We ran r²SCAN on Sc4CoRh3 [Pmmm] and found that its energy above hull is 3 meV/atom, its cohesive energy is 5.52 eV/atom, its states at Fermi level is 0.29 per eV per atom, its unenhanced Sommerfeld coefficient is 5.36 mJ/(mol K²) and its density is 6.95 g/cm³.